At the r2SCAN level, a neutral Mo vacancy in Zn2Mo3O8 [P63mc] (Mo-rich) shows a ΔEf of 4.02 eV.

According to HSE06, the Sn(Ga)-F(O) associate in beta-gallium oxide [#12] (remark: shallow levels aren't counted) has a most positive stable net charge of 2 e and a most negative stable charge state of 0 e.

According to r2SCAN, PtRh₃ intermetallic [#221] has a mean nearest-neighbor separation of 2.711 Å, a lattice parameter along the a axis of 3.835 Å and an average Rh-site bond length (12 nearest neighbors) of 2.711 Å.

At the MACE-MPA-0 (machine-learned potential) level, Zr₂NbCo₂ intermetallic [#71] (remark: without LO-TO splitting) shows a highest Γ-point phonon frequency of 242 cm^-1.

At the r2SCAN+U+rVV10 level, MnIF [P21/c] shows an average QTAIM charge of Mn of 1.45 e, an average QTAIM charge of I of -0.60 e and an average QTAIM charge of F of -0.85 e.

According to r2SCAN, Ag₃CrO₄Cl [#129] (remark: has imaginary modes; without LO-TO splitting) has a highest Γ-point phonon frequency of 869 cm^-1.

According to r2SCAN, LaAu₂ZnSi (lanthanum gold zinc silicide) [#119] has a lightness in the CIE L*a*b* color space of 82, a CIELAB a* (+ red, − green) of -3, a yellowness (b*) of 7 and a C* of 8.

At the HSE06 level, CrTi2S4 [C2/m] shows a calculated VBM–CBM gap of 0.11 eV.

According to r2SCAN+rVV10, Ga2SnBi2 [P4/mbm] has a partial DOS of Ga 4s states at EF per eV and Ga atom of 0.13, a partial DOS of Ga 4p states at EF per eV and Ga atom of 0.23, a partial DOS of Sn 5s states at EF per eV and Sn atom of 0.096, a partial DOS of Sn 5p states at EF per eV and Sn atom of 0.50, a partial DOS of Bi 6s states at EF per eV and Bi atom of 0.044 and a partial DOS of Bi 6p states at EF per eV and Bi atom of 0.47.

According to r2SCAN, BaCoSi₂ (barium cobalt silicide) [#166] has a bare Drude plasma energy of 3.56 eV, a lowest principal unscreened plasma frequency of 2.01 eV, a lowest-energy plasmon of 12.39 eV, a localized surface plasmon resonance quality factor −ε1/ε2 at 633 nm of 0.09, a solar energy absorption of an opaque layer of 51 % and a fraction of daylight transmitted by a 10-nm-thick film of 48 %.

According to r2SCAN, CuSbF₆ (copper(I) hexafluoroantimonate) [#225] has a stiffness matrix element C11 of 104 GPa, a stiffness matrix element C12 of 40.2 GPa and a stiffness matrix element C44 of 10.2 GPa.

According to HSE06+D3, TaI2Cl2 [Immm] has a net magnetization of 0.00 μ_B/atom.

At the r2SCAN+rVV10 level, Cs₂Rb₂OI₂ [#139] shows a 5p orbital population per I atom (occupied states) of 5.7 and a centre of gravity of the occupied I 5p states with respect to the top of the valence band of -3.36 eV.

According to r2SCAN, Ti₂CN [#166] has a net magnetization of 0.00 μ_B/atom.

According to HSE06 + SOC, n-type carriers in CdSe₂O₅ [#15] has a Seebeck coefficient at 600 K and a carrier concentration of 1e+18 cm⁻³ of -662 μV K⁻¹, a Seebeck coefficient at 600 K and a carrier concentration of 1e+19 cm⁻³ of -464 μV K⁻¹, a Seebeck coefficient at 600 K and a carrier concentration of 1e+20 cm⁻³ of -269 μV K⁻¹ and a Seebeck coefficient at 600 K and a carrier concentration of 1e+21 cm⁻³ of -101 μV K⁻¹.

At the r2SCAN level, La₈SiGe₇ [#8] shows a cell volume per atom of 27.0 Å3/atom.